Simulation summary

Calculations on Ba8Sb5Br [No. 82] with r²SCAN+rVV10 yield a conventional cell volume of 1132 Å³ and a number of formula units Z of 2.

Calculations on TaNb4N5 [P-6m2] with PET-OMat-S (machine-learned potential) yield a conventional cell volume of 110.7 Å³, a number of formula units Z of 1 and a volume per atom of 11.07 Å³.

With PET-OMat-S (machine-learned potential), we obtain for BaRhIrGa2 [No. 119] a conventional cell volume (Z = 2) of 214.4 Å³ and a volume per atom of 21.44 Å³.

With r²SCAN+rVV10, we obtain for C6H5BrN2 [No. 14] a conventional cell volume of 659.1 Å³, a number of formula units Z of 4 and a volume per atom of 11.77 Å³.

With r2SCAN, we obtain for RbAu5 [No. 191] a conventional cell volume of 132.0 Å³, a number of atoms in the cell of 6 and a volume per atom of 22.00 Å³.

Calculations on PtRhCu6 [No. 123] with PBEsol yield a conventional cell volume of 97.24 Å³, a number of atoms in the cell of 8 and a volume per atom of 12.15 Å³.

With HSE06, we obtain for BaAu2As2 [P21/m] a conventional cell volume (10 atoms) of 230.5 Å³.

Calculations on CaCu4Sn [No. 216] with r2SCAN yield a conventional cell volume of 371.3 Å³, a number of formula units Z of 4 and a volume per atom of 15.47 Å³.

With HSE06+D3, we obtain for B1 calcium telluride a conventional cell volume of 243.4 Å³ and a number of formula units Z of 4.

Calculations on Al3PAs2 [No. 156] with PET-MAD-S 1.6 (machine-learned potential) yield a conventional cell volume of 132.6 Å³, a number of atoms in the cell of 6 and a volume per atom of 22.10 Å³.

With r2SCAN, we obtain for NiSi2 [I4/mmm] a conventional cell volume of 75.09 Å³ and a number of formula units Z of 2.

Calculations on In4Ga2N3As3 [No. 156] with MACE-MPA-0 (machine-learned potential) yield a conventional cell volume of 243.9 Å³ and a number of formula units Z of 1.

Calculations on SrCaN [No. 11] with r²SCAN+rVV10 yield a conventional cell volume (Z = 2) of 159.6 Å³.

With PBEsol, we obtain for AuBiF6 [No. 225] a conventional cell volume (Z = 4) of 649.8 Å³.

Calculations on Zr2Fe5GaB2 [No. 127] with r2SCAN yield a conventional cell volume (Z = 2) of 246.2 Å³ and a volume per atom of 12.31 Å³.

Calculations on Tl3PaPu2S6 [No. 12] with r²SCAN+rVV10 yield a conventional cell volume (24 atoms) of 646.3 Å³.

Calculations on Ta3BiN4O4 [No. 8] with PBEsol yield a conventional cell volume (Z = 2) of 339.7 Å³.

Calculations on gallium niobate (GaNbO4) [No. 12] with r2SCAN yield a conventional cell volume of 299.8 Å³ and a number of atoms in the cell of 24.

Calculations on Ag2BiAsO6 [No. 5] with r²SCAN+SOC yield a conventional cell volume (20 atoms) of 274.6 Å³.

Calculations on YCuOSe [P4/nmm] with N12 yield a conventional cell volume (8 atoms) of 126.4 Å³.

With WC, we obtain for YAl3N4 [Pm-3m] a conventional cell volume of 83.44 Å³ and a number of atoms in the cell of 8.

With HSE06, we obtain for Sc4AgAuHgAl [No. 12] a conventional cell volume (Z = 4) of 649.0 Å³ and a volume per atom of 20.28 Å³.

With PBEsol, we obtain for Zr3Cr2N5 [No. 12] a conventional cell volume of 209.6 Å³, a number of formula units Z of 2 and a volume per atom of 10.48 Å³.

Calculations on calciotantite (CaTa4O11) with HSE06 yield a conventional cell volume (32 atoms) of 408.6 Å³.

Calculations on GeGa2Te4 [No. 166] with rev-vdW-DF2 yield a conventional cell volume (hexagonal axes) of 567.8 Å³ and a number of formula units Z of 3.

Calculations on BaMgGe [P4/nmm] with r2SCAN yield a conventional cell volume (6 atoms) of 172.4 Å³.

With LDA, we obtain for VMoCl4 [P2/m] (remark: doubtful) a conventional cell volume of 104.7 Å³, a number of formula units Z of 1 and a volume per atom of 17.45 Å³.

Calculations on Ca3SSe2 [No. 71] with PBEsol yield a conventional cell volume of 291.3 Å³ and a number of formula units Z of 2.

With SCAN, we obtain for TiCoAgAl [No. 99] a conventional cell volume of 56.06 Å³, a number of formula units Z of 1 and a volume per atom of 14.02 Å³.

Calculations on C4H8N2S4 [No. 12] with r²SCAN+D3(BJ) yield a conventional cell volume (36 atoms) of 494.6 Å³.

Calculations on Ruddlesden-Popper strontium orthostannate [No. 139] with rigid-ion Morse (force field) yield a conventional cell volume (Z = 2) of 210.4 Å³.

With SevenNet-l3i5 (machine-learned potential), we obtain for MgZn2O3 [No. 119] a conventional cell volume (Z = 2) of 148.0 Å³.